First-principles data

Formula & Space group & Case & Functional & Remark & Result \\
\hline
trigonal Cl$_6$PuRbV & P$\bar{3}$1c & - & r2SCAN+U & - & net magnetization 0.0 μ_B/atom \\
LaCrSbO6 & Cc, No. 9 & - & r2SCAN+U & - & E$_{hull}$ 22 meV/atom; volumetric mass density 5.65 g/cc; formation enthalpy with spin-orbit coupling -2.463 eV/atom \\
monoclinic AgCu$_2$SSe$_3$Ta & Cm & - & r2SCAN meta-GGA & - & E$_f$ -0.6 eV/atom \\
orthorhombic OSnSrTe & Pnma & 600 K & r2SCAN+rVV10 & - & lattice thermal conductivity κ$_L$ in the a direction 0.52 W m⁻¹ K⁻¹; lattice thermal conductivity κ$_l$ in the b direction 0.90 W m⁻¹ K⁻¹; lattice thermal conductivity along [001] 0.63 W m⁻¹ K⁻¹ \\
rhombohedral Ni$_9$SrY$_2$ & R$\bar{3}$m & - & r2SCAN meta-GGA & metallic, and in good metals electrons carry most of the heat & ratio of bulk modulus to shear modulus 2.47; speed of sound (longitudinal) 5.12 km s⁻¹; sound velocity v$_T$ (shear mode) 2.63 km s⁻¹; mean sound velocity v$_m$ 2.94 km s⁻¹; θ$_D$ 359 K; minimum phonon thermal conductivity 0.97 W m⁻¹ K⁻¹ \\
trigonal HgNi$_2$S$_3$ & P$\bar{3}$m1 & - & r2SCAN meta-GGA & - & principal component of the electric field gradient at the sulfur site -3.78 ×10²¹ V/m²; S-site field-gradient asymmetry parameter 0.41; magnitude of the S quadrupole coupling constant 6.34 MHz; highest S NQR frequency 3.26 MHz \\
monoclinic C$_6$H$_4$Br$_2$ & P2$_1$/c & - & HSE06 hybrid DFT & - & calculated E$_g$ 4.8 eV \\
In2O3 & - & Ti migration by the vacancy mechanism, bixbyite, on In's site, paired with a vacancy of In, charge -2 & RPA+ on HSE06's orbitals & The lowest form's or the saddle's largest moves, in the smaller cell and then in HSE06, add up to over 0.8 Å, so HSE06's value is less sure; r2SCAN's value in the smaller cell, where this and the later corrections are taken, differs from the larger cell's by 0.25 eV; this method missed its lab check & 3D migration barrier 2.68 eV \\
triclinic Fe$_3$O$_{10}$Sr$_4$ & P$\bar{1}$ & - & r2SCAN+U & - & hole effective mass at 5° from the normal to the bc plane 0.60 m_e; effective hole mass along a direction 4 degrees from the crystallographic b axis 2.2 m_e; effective hole mass along a direction tilted 3° from the normal to the a–b plane 7.9 m_e \\
orthorhombic Ca$_2$S$_3$Y & Immm & - & r2SCAN meta-GGA & - & absorption cross section per particle volume (C$_{abs}$/V) for a small sphere immersed in water, 400 to 700 nm 4.5 μm²/μm³; absorption cross section per particle volume (C$_{abs}$/V) for a small sphere immersed in water, 700 to 1350 nm 38 μm²/μm³ \\
hexagonal AlFe$_3$Ti$_2$ & P6$_3$/mmc & double counting: fixed, bands: pbesol, kelvin: 600 & PBEsol+DMFT at 600 K with a fixed double counting & - & magnetic-ion character at the poorer band edge in DMFT, set to 0 if gapless or if a wide band determines the gap 0.00 % \\
orthorhombic O$_5$PTa & Pnma & - & r2SCAN meta-GGA & - & B$_0$ 162 GPa \\
Ta$_3$N$_5$(110) (Cmcm) on top of GdScO$_3$(110) (Pnma) & - & - & r2SCAN+rVV10 with HSE06 band edges & 4f levels left out & E$_v$(film) - E$_v$(substrate) 1.98 eV; E$_c$(film) - E$_c$(substrate) -2.07 eV \\
trigonal IMgO$_6$Tl & P312 & pressure: 12 GPa & DFT-LDA & - & calculated E$_g$ 1.0 eV \\
trigonal Ag$_2$LiP$_2$Y & P$\bar{3}$m1 & - & r2SCAN meta-GGA & - & mean atomic volume 18 Å^3/atom \\
triclinic Br$_6$CuRb & P$\bar{1}$ & - & r2SCAN+rVV10 & - & conduction-band effective mass at 6° from [1$\bar{1}$$\bar{1}$] 0.35 m_e; conduction-band effective mass at 13° from [01$\bar{1}$] 0.56 m_e; conduction-band effective mass at 20° from [111] 11 m_e \\
YNbGe & I4/mmm & - & PET-MAD-S 1.6 (machine-learned potential) & - & compression modulus 90 GPa \\
monoclinic Al$_2$Cu$_2$SeTe$_3$ & C2 & erbium replacing copper & r2SCAN+rVV10 with HSE06 band edges & further charges may be stable & zero-phonon line energy E$_{ZPL}$ for capture of an electron by the defect with charge +2 1.03 eV; relaxation energy for electron capture in charge state +2 0.42 eV; average phonon energy for electron capture in charge state +2 20 meV; Huang–Rhys factor S (lower bound, electron capture, q = +2) 21.3; classical CC-diagram barrier to nonradiative electron trapping by a defect of charge +2 0.22 eV; luminescence band maximum for radiative capture of an electron by the defect with charge +2 0.61 eV \\
monoclinic CrO$_{12}$P$_3$V$_2$ & C2/c & - & r2SCAN+U & - & elastic modulus c$_{44}$ 58.5 GPa; elastic modulus c$_{55}$ 71.2 GPa; elastic modulus c$_{66}$ 45.1 GPa; elastic modulus c$_{15}$ 13.1 GPa; elastic modulus c$_{25}$ 19.7 GPa; elastic modulus c$_{35}$ -5.2 GPa \\
Cu2CdSiTeS3 & Pmn21 & - & DD-r2SCANH with spin-orbit coupling & - & calculated E$_g$ 1.8 eV \\
HfPo & P63/mmc & - & rev-vdW-DF2 & - & lowest zone-center optical phonon frequency (negative if imaginary) 70.08 cm^-1 \\
trigonal Cr$_4$HfSe$_8$ & P$\bar{3}$m1 & - & PBEsol+DMFT & - & calculated E$_g$ 0.0 eV \\
Bi(0001) (R$\bar{3}$m)/La$_2$O$_2$S(0001) (P$\bar{3}$m1) interface & - & - & r2SCAN+rVV10 & - & shortest interatomic distance across the interface 3.19 Å; interface dipole 0.421 eV \\
monoclinic AlGaO$_8$Sb$_2$ & Cm & - & DFT (PBEsol) & - & ΔE$_{mix}$ vs. C2/m GaSbO$_4$ and C2/m AlSbO$_4$ 3.164 meV/atom \\